With GGA-PBEsol, we obtain for Ti3CrN4 (space group P4/mmm, no. 123) a volume of the conventional unit cell (8 atoms) of 72.86 Å³. With r²SCAN, we obtain for PrAcAl2O6 (space group Fm-3m, no. 225) a unit-cell volume (Z = 4) of 444.4 Å³. Calculations on boron bismuthide (BBi) (space group P-1, no. 2) with r2SCAN+rVV10 yield a unit cell volume of 1580 Å³, a number of formula units Z of 36 and a volume per atom of 21.95 Å³. With r2SCAN+rVV10, we obtain for CdPd2Te6 (space group R-3, no. 148) a cell volume V (hexagonal axes, 27 atoms) of 701.2 Å³. With GGA-PBEsol, we obtain for IrSbSe (space group P21/c, no. 14) a unit cell volume (12 atoms) of 246.1 Å³. With vdW-DF3-opt1, we obtain for V3In (space group Pm-3n, no. 223) a unit cell volume (8 atoms) of 118.2 Å³. Calculations on RbYS2 (space group P-3m1, no. 164) with PET-OMAD-S (machine-learned potential) yield a unit cell volume (4 atoms) of 106.8 Å³ and a volume per atom of 26.71 Å³. Calculations on cadmium(II) telluride (CdTe) (space group P63/mmc, no. 194) with PET-OMat-S (machine-learned potential) yield a cell volume V (Z = 2) of 138.7 Å³. With MACE-MPA-0 (machine-learned potential), we obtain for Ru2Ni2GeSi (space group P4mm, no. 99) a unit cell volume of 75.62 Å³ and a number of atoms in the cell of 6. With r²SCAN, we obtain for SmNiAs (space group P-6m2) a volume of the unit cell of 57.09 Å³ and a number of formula units Z of 1. With r²SCAN, we obtain for CaAgZn2F8 (space group I-4m2, no. 119) a unit cell volume (Z = 2) of 343.4 Å³. Calculations on InScN2 (space group C2/m) with revPBE yield a unit-cell volume of 200.3 Å³ and a number of formula units Z of 4. Calculations on CaLu2TiP4 (space group P2/m, no. 10) with GGA-PBEsol yield a unit-cell volume (Z = 1) of 155.0 Å³. Calculations on double perovskite barium zinc tungstate with PET-OMat-S (machine-learned potential) yield a unit cell volume (Z = 4) of 562.6 Å³. With r²SCAN, we obtain for HfScPdAu3 (space group Imm2, no. 44) a cell volume V of 429.6 Å³ and a number of formula units Z of 4. With GGA-PBEsol, we obtain for rock-salt RbH (space group Fm-3m) a unit cell volume of 208.2 Å³ and a number of formula units Z of 4.